Calculated properties

When RbAg₃GeS₄ in P2₁/m is calculated with r2SCAN+rVV10 shifted to the HSE06 gap, the refractive index at long wavelengths is 2.31, the electronic permittivity is 5.33, the refractive index at 589 nm is 2.46, the birefringence at long wavelengths is 0.114, the birefringence at 589 nm is 0.139 and the onset of direct absorption at 1 per μm is 2.61 eV.

We ran r2SCAN+rVV10 on Fm-3m Pt(100) on Pnnm RuP2(101) (remark: this method failed a lab check: work of separation) and found that its work of separation is 3.77 J/m².

We ran TASK on oxygen (O) in P4₂/mnm (at 4.5 GPa) and found that its computed band gap is 1.89 eV.

When CsCuS in Cmcm is calculated with r2SCAN+rVV10, the hole mass (along c) is 0.24 m_e, the hole mass (along a) is 5.3 m_e and the hole mass (along b) is 38 m_e.

When MgCd₄Se₅ in I-4 is calculated with r2SCAN+rVV10, the electron mass (in the ab plane) is 0.14 m_e and the electron mass (along c) is 0.14 m_e.

When Sr₃Zn₃Ga₂ in Cmcm is calculated with r2SCAN meta-GGA, the permittivity at 633 nm (ε1) is -3.6 and the permittivity at 633 nm (ε2) is 19.

When 5H-CaAlSi is calculated with r2SCAN meta-GGA, the states at the Fermi level is 0.36 per eV per atom.

We ran DFT (PBEsol) on MnHfF₆ in R-3 (lattice fixed to that of MnTiF₆) and found that its lowest optical phonon at the zone centre (negative if imaginary) is 95.44 cm⁻¹.

We ran r2SCAN meta-GGA on FeRuTe4 in P2/m and found that its electronic permittivity is 19.3, its ionic permittivity is 6.63, its refractive index is 4.39, its birefringence is 0.569, its reflectance below the gap is 0.395 and its electronic polarisability is 27.3 Å³ per formula unit.

When nickel diselenide (NiSe₂) in P-3m1 (biaxial ε_∥ = +2.4%, (0001) plane) is calculated with HISS+SOC, the density of states within about 0.2 eV of the Fermi level is 0.356 states/eV per atom and the mean Fermi velocity is 5.088 10⁵ m/s.

We ran time-dependent r2SCAN on CoGaAl₂ in Cmcm and found that its main peak of electron energy loss by TDDFT is 17.3 eV.

When Fe(C₃H₆O)₂(SCN)₂ in P-1 is calculated with r2SCAN+rVV10 and HSE06, the strongest infrared line is 2125 cm-1, the strongest infrared line's intensity is 1896 km/mol, the total infrared intensity is 5235 km/mol and the highest polar longitudinal frequency is 3174 cm-1.

We ran r2SCAN meta-GGA on Mn₄AuSn₅ in P4/mmm (remark: doubtful) and found that its density of states within about 0.2 eV of the Fermi level is 0.682 states/eV per atom.

When LaOSe in I4/mmm is calculated with r2SCAN shifted to the HSE06 gap, the refractive index at long wavelengths is 2.29, the electronic permittivity is 5.23, the refractive index at 589 nm is 2.42, the birefringence at long wavelengths is 0.224, the birefringence at 589 nm is 0.245 and the onset of direct absorption at 1 per μm is 2.79 eV.

When Y₈ZnP₃Te₄ in R-3m is calculated with r2SCAN+rVV10, the resistivity times mean free path along worst axis is 43.4 ×10⁻¹⁶ Ω m².

When the Au(111)/MgAl₂Se₄(0001) interface, lattice match 2 is calculated with r2SCAN+rVV10 (remark: this method failed a lab check: work of separation), the work of separation is 0.442 J/m².

When Cs₂RbAlAs₂ in Ibam is calculated with r2SCAN+rVV10, the field gradient Vzz (As) is -9.77 ×10²¹ V/m², the field gradient's asymmetry (As) is 0.12, the quadrupole coupling size (As) is 73.5 MHz and the highest NQR line (As) is 36.8 MHz.

We ran r2SCAN meta-GGA on NiPdPt₂ in R-3m and found that its states at the Fermi level is 0.58 per eV per atom.

In experiments on FeNi3 (Pm-3m), a = 3.54 Å (L1_2). When L12 FeNi₃ is calculated with r2SCAN+D3, the lattice constant a is 3.497 Å.

We ran HSE06 hybrid DFT on the (30-1) surface of YSc3O6 in P21/m (ending in 2 O over O, from the bulk band edges) and found that its surface ionization energy is 7.39 eV.

We ran r2SCAN meta-GGA on Pt₆CuAl in P4/mmm and found that its resistivity times mean free path along worst axis is 6.94 ×10⁻¹⁶ Ω m².

When TiFeSi in P-62m is calculated with r2SCAN meta-GGA, the electrons per atom (filled shells, Ti 3d) is 3.0, the band centre from the Fermi level (filled shells, Ti 3d) is -2.10 eV, the electrons per atom (filled shells, Fe 3d) is 6.9, the band centre from the Fermi level (filled shells, Fe 3d) is -2.30 eV, the electrons per atom (filled shells, Si 3p) is 3.2 and the band centre from the Fermi level (filled shells, Si 3p) is -3.63 eV.

We ran r2SCAN meta-GGA on YAu₃Zn₃ in R-3 and found that its colour CIELAB (L*) is 83, its colour CIELAB (a*) is -1, its colour CIELAB (b*) is 3 and its colour CIELAB (C*) is 4.

When n-type conduction in MgHfN₂ in Pnma is calculated with HSE06+SOC, the Seebeck coefficient at 300 K (doping 1e+18 per cm³) is -484 μV/K, the Seebeck coefficient at 300 K (doping 1e+19 per cm³) is -288 μV/K, the Seebeck coefficient at 300 K (doping 1e+20 per cm³) is -115 μV/K and the Seebeck coefficient at 300 K (doping 1e+21 per cm³) is -30 μV/K.

When NiIr₃ in Pmmm is calculated with r2SCAN meta-GGA, the electrons per atom (filled shells, Ni 3d) is 8.8, the band centre from the Fermi level (filled shells, Ni 3d) is -2.04 eV, the electrons per atom (filled shells, Ir 5d) is 7.9 and the band centre from the Fermi level (filled shells, Ir 5d) is -3.93 eV.

We ran HSE06 hybrid DFT on a complex of substitutional scandium on the silicon site and a silicon-on-carbon antisite defect (Sc_Si–Si_C) in 4H-silicon carbide in P6₃mc and found that its metastable transition level above valence band (+3/+2) is 1.01 eV, its metastable transition level below conduction band (+3/+2) is 2.13 eV, its metastable transition level above valence band (+2/+1) is 0.79 eV and its metastable transition level below conduction band (+2/+1) is 2.35 eV.

We ran HSE06+SOC on electrons in Ca2Zn2As3 in C2/m and found that its Seebeck coefficient at 300 K (doping 1e+18 per cm³) is -432 μV/K, its Seebeck coefficient at 300 K (doping 1e+19 per cm³) is -247 μV/K, its Seebeck coefficient at 300 K (doping 1e+20 per cm³) is -101 μV/K and its Seebeck coefficient at 300 K (doping 1e+21 per cm³) is -12 μV/K.

When TaVPd in P4/nmm is calculated with r2SCAN meta-GGA, the mean Bader basin volume (Ta) is 16.4 Å³, the mean Bader basin volume (V) is 12.6 Å³ and the mean Bader basin volume (Pd) is 17.3 Å³.

We ran r2SCAN meta-GGA on CaMg2Au4Al in R-3m (remark: metallic, and in good metals electrons carry most of the heat) and found that its bulk over shear modulus is 2.52, its longitudinal sound speed is 3.27 km/s, its transverse sound speed is 1.66 km/s, its mean sound speed is 1.87 km/s, its Debye temperature is 207 K and its minimum lattice thermal conductivity is 0.51 W/(m K).

When YBeGe₂ in Cmcm is calculated with r2SCAN+rVV10, the net moment is 0.00 μB per atom.

When La5Se4S in I4/mmm is calculated with TASK, the density of states within about 0.2 eV of the Fermi level is 0.529 states/eV per atom.

When RbK₄Ag₃F₁₂ in Im-3 is calculated with r2SCAN meta-GGA, the site moments (Ag) is 0.36 μB and the site moments (F) is 0.07 μB.